Q: What does evGW0@PBEsol give for SnZn3S4 (P-43m, No. 215)?
A: The calculated band gap is 1.24 eV.